Calculated properties

r2SCAN run on In6Sn2Bi (C2/c) finished: electronic density of states N(EF) with SO coupling = 0.44 per eV per atom
r2SCAN+rVV10 run on RbHgBrCl2 (Cmcm) finished: mean Bader charge on rubidium atoms = 0.86 e, mean Bader charge on mercury atoms = 0.87 e, mean Bader charge on bromine atoms = -0.58 e, mean Bader charge on chlorine atoms = -0.58 e
r2SCAN run on LaY5N6 (C2/m) finished: modulus of rigidity = 113 GPa, tensile modulus = 274 GPa, Poisson's ratio σ = 0.22, density ρ = 6.02 g cm⁻³, K = 161 GPa, A^U = 0.00
HSE06 run on La substituting for Ti at the interface between Ti3SiC2(0001) and 4H-SiC(0001), incorporated dose: 3.05x10^14 at/cm2 (remark: the cell has a built-in field; a lone dopant may differ; an idealized interface; the same calculation in r2SCAN failed its lab check on Si and Ge) finished: ΦBn = 1.70 eV, Schottky barrier height for holes = 1.43 eV
r2SCAN run on Sc2AuC (P6_3/mmc) finished: Im ε_inter at ħω = 3 eV = 12, Im ε_inter at ħω = 5 eV = 4.8
HSE06 run on Au2CdSiTe4 (I-42m) finished: calculated band gap Eg = 0.4 eV
r2SCAN+U run on CoIrO3 (Pmn2_1) finished: density ρ = 8.98 g cm⁻³, decomposition energy (negative if stable) = 25 meV atom⁻¹, density of states at the Fermi level = 0.30 per eV per atom
r2SCAN run on ZrTi2N2 (P-3m1), (0001) surface (remark: perhaps lowered by a distortion) finished: surface energy γ = 2.1 J/m2
r2SCAN run on Y2ScNi9 (R-3m) finished: principal EFG component Vzz at the Y site = -0.18 ×10²¹ V/m², yttrium electric field gradient (EFG) asymmetry parameter = 0.00, principal EFG component Vzz at the Sc site = 3.52 ×10²¹ V/m², scandium electric field gradient (EFG) asymmetry parameter = 0.00, modulus of the scandium nuclear quadrupole coupling e²Qq/h = 18.7 MHz, highest ν_NQR(Sc) = 4.02 MHz
r2SCAN run on BaCuScSe3 (Cmcm), at 300 K finished: a-axis phonon thermal conductivity κph = 3.3 W/(m K), κph ∥ b = 1.6 W/(m K), κL,c = 2.0 W/(m K)
HSE06 run on UAgP2 (I4/mmm) finished: electronic density of states near the Fermi level (within about 0.2 eV) = 0.365 states/eV per atom, spin polarization around the Fermi energy = 54.93 %, largest local magnetic moment (spin contribution) = 1.783 Bohr magnetons
r2SCAN run on Cu7PtAu (Imm2), +2.4% biaxial strain in the (100) plane, other dimensions held finished: electronic density of states near the Fermi level (within about 0.2 eV) = 0.319 states/eV per atom, strain energy = 15.01 meV atom⁻¹, ⟨σ∥⟩ (tension positive) = 7.820 GPa
HSE06 + spin-orbit coupling run on Bi2Ge2Se5 (P-3m1) finished: Sa (undoped, 300 K) = -83 uV/K, thermopower S (undoped, c direction, 300 K) = 389 uV/K, thermopower S (undoped, c direction, 600 K) = 429 uV/K, thermopower S (undoped, c direction, 900 K) = 379 uV/K
r2SCAN run on ZrAl3 (Pmmn) finished: plasma energy ħω_p = 2.79 eV, root-mean-square Fermi velocity = 4.15 ×10⁵ m/s, ρ·λ = 28.3 ×10⁻¹⁶ Ω m², min. plasma freq. = 2.44 eV, largest principal value of ωp = 3.13 eV, resistivity–mean free path product along the best axis = 22.0 ×10⁻¹⁶ Ω m²
r2SCAN+rVV10 run on Ti-Zr-Si-O glass (cation ratio Ti:Zr:Si = 65:27:8) (remark: a learned potential made the glass; this method failed its lab check; its conductivities tend to be low) finished: Allen-Feldman thermal conductivity at 100 K = 0.506 W/(m K), Allen-Feldman thermal conductivity at 150 K = 0.745 W/(m K), Allen-Feldman thermal conductivity at 200 K = 0.920 W/(m K), Allen-Feldman thermal conductivity at 250 K = 1.04 W/(m K), Allen-Feldman thermal conductivity at 400 K = 1.24 W/(m K), Allen-Feldman thermal conductivity at 500 K = 1.31 W/(m K)
r2SCAN run on Ti7TaN8 (Fm-3m), Ti(2p) photoemission peak, reference: titanium, in space group 194 finished: binding energy EB (EF = 0) = 454.77 eV, ΔBE = 0.97 eV, core-level shift in the initial-state approximation = 1.08 eV, final-state contribution to the CLS = -0.11 eV
r2SCAN run on Sc5SiSe5 (C2/m) finished: principal EFG component Vzz at the Si site = 0.87 ×10²¹ V/m², silicon electric field gradient (EFG) asymmetry parameter = 0.25
r2SCAN+U run on Mn6CrO7 (C2/m) finished: mean atomic volume = 11 Å^3/atom
HSE06 run on CsCaScBr6 (P312) finished: calculated band gap Eg = 4.9 eV
PBEsol run on D022 NbPd3 (I4/mmm) finished: lowest ω_opt(Γ) (< 0 if imaginary) = 154.5 1/cm
r2SCAN run on CsPtNpO6 (Imma) finished: minimum Pt–O interatomic distance = 1.94 Å, minimum Np–O interatomic distance = 2.00 Å, minimum Cs–O interatomic distance = 3.17 Å
HSE06 run on Ba2Cu(PO4)2 (C2/m) finished: high-frequency dielectric constant = 2.67, real part of the refractive index = 1.63, optical birefringence = 0.065, R (below Eg) = 0.058, electronic polarizability = 17.8 Å³ per formula unit
r2SCAN run on AuOCl (R-3) finished: average electron effective mass = 1.20 m0
r2SCAN+rVV10 with HSE06 band edges run on vertical HfSe3/WTeSe heterostructure of monolayers finished: conduction band offset ΔEc (positive if lower in WTeSe) = -0.703 eV
r2SCAN+rVV10 run on La10Bi3Te3 (P-62m) finished: mean Bader charge on lanthanum atoms = 0.96 e, mean Bader charge on bismuth atoms = -1.68 e, mean Bader charge on tellurium atoms = -1.51 e
r2SCAN run on Ca3YSn12 (P4/mmm) finished: plasma energy ħω_p = 4.89 eV, root-mean-square Fermi velocity = 8.15 ×10⁵ m/s, ρ·λ = 18.1 ×10⁻¹⁶ Ω m², min. plasma freq. = 4.88 eV, largest principal value of ωp = 4.89 eV, resistivity–mean free path product along the best axis = 18.0 ×10⁻¹⁶ Ω m²
HSE06 run on C10H11Cl2NO2 (Pc) finished: calculated lowest direct bandgap = 3.37 eV, calculated band gap including spin-orbit coupling = 3.37 eV
r2SCAN+rVV10 run on SiTe2 (P21/c), at 600 K finished: upper cut-off frequency enclosing 50% of the integrated spectral thermal conductivity κ(ω) for 100 nm grains = 30 1/cm, upper cut-off frequency enclosing 90% of the integrated spectral thermal conductivity κ(ω) for 100 nm grains = 115 1/cm
r2SCAN+U run on Fe3(P2O7)2 (P1) finished: 3d orbital population per Fe atom (occupied states) = 5.8, occupied Fe 3d band center relative to the valence band maximum = -6.08 eV, 3p orbital population per P atom (occupied states) = 1.0, occupied P 3p band center relative to the valence band maximum = -6.94 eV, 2p orbital population per O atom (occupied states) = 5.0, occupied O 2p band center relative to the valence band maximum = -4.66 eV
HSE06 + spin-orbit coupling run on Cd2Si2AsP3 (C2) finished: σ/τ (undoped, 900 K) = 3.4e-05 ×10¹⁸ per Ω m s
r2SCAN+U run on Sr2Cu2CoAlO7 (Ima2) finished: E_f = -2.1 eV per atom
r2SCAN run on Sc2RuGe (P4/mmm) finished: E_f = -0.7 eV per atom